The (411) facet of Cu3Ru4O12 (Im-3) was studied in r²SCAN, where its E_surf equals 1.6 J/m². Zr4N3 (I4/mmm) was studied in HSE06, where its density of electronic states g(E) within roughly 0.2 eV on either side of the Fermi level equals 0.370 states/eV per atom. YPtSn (Pnma) was studied in r²SCAN, where its density of states at the Fermi level with spin-orbit coupling equals 0.42 per eV per atom. The (100) facet of Hf8O15 (P1) was studied in r²SCAN (remark: may be polar), where its E_surf equals 1.2 J/m². Y6Rh2Te3S (C2/m) was studied in r2SCAN+rVV10, where its CIELAB lightness L* equals 66, its a* equals -3, its b* coordinate in CIELAB colour space equals -5 and its colour coordinate C* (CIELAB) equals 6. Within r²SCAN, Sr2AuSi3 (Fmmm) is found to have a reflectivity (450 nm) of 45 %, a reflectivity (550 nm) of 42 %, a reflectivity (633 nm) of 39 % and a reflectivity (650 nm) of 39 %. Within r2SCAN+rVV10, TeS (P1) is found to have a mean Te on-site force constant of 94 N/m and a mean S on-site force constant of 109 N/m. Rb2CdNp3O12 (C2/c) was studied in r²SCAN, where its computed Eg equals 0.6 eV. Within r2SCAN with spin–orbit coupling, Cs4SrSn3Br12 (Im-3m) is found to have a VB spin splitting of 0.00 meV, a valence-band linear Rashba/Dresselhaus spin-splitting coefficient of 0.00 eV Å, a split-off gap in the conduction band of 0.37 eV, a CB spin splitting of 0.00 meV and a conduction-band spin-splitting constant α of 0.00 eV Å. Mg6TeSe5 (C2/m) was studied in r²SCAN, where its polycrystalline transverse sound velocity equals 3.161 km/s and its Debye temperature from elastic constants equals 374.7 K. ZnCdSn2P2As2 (C2) was studied in PBEsol, where its lowest optical-branch frequency at the BZ center (negative for an imaginary mode) equals 56.82 cm^-1. ScW2Mo3 (P4/mmm) was studied in r²SCAN, where its density of states at the Fermi energy equals 0.72 per eV per atom. Sr3As2 (P-3m1) was studied in PET-OMat-S (machine-learned potential) (remark: doubtful: it relaxed to a cell whose proportions differ from the given one's by over 8%), where its lowest optical-branch frequency at the BZ center (negative for an imaginary mode) equals 78.35 cm^-1. CaAgSb (Pnma) was studied in r2SCAN with spin–orbit coupling (remark: The undoped crystal's own electrons and holes change the coefficient by 10 μV/K or more up to 10¹⁸ per cm³ at 300 K, up to 10¹⁹ at 600 K and up to 10¹⁹ at 900 K, and the second set's often at heavier doping and lower temperature too. Those values hang on the gap, and on giving electrons and holes the same relaxation time. r2SCAN usually makes a gap too narrow. HSE06 gives these bands a gap of 0.33 eV), where its intrinsic conductivity per unit relaxation time (σ/τ) at T = 300 K equals 0.20 ×10¹⁸ per Ω m s, its intrinsic conductivity per unit relaxation time (σ/τ) at T = 600 K equals 1.3 ×10¹⁸ per Ω m s and its intrinsic conductivity per unit relaxation time (σ/τ) at T = 900 K equals 3.2 ×10¹⁸ per Ω m s. MgP4O8 (P-1) was studied in r²SCAN (remark: doubtful: two programs disagree under PBEsol), where its c lattice constant equals 6.208 angstrom. Sc5Co4Au (P4/mmm) was studied in r²SCAN, where its largest sphere-integrated spin magnetisation equals 1.29 μB.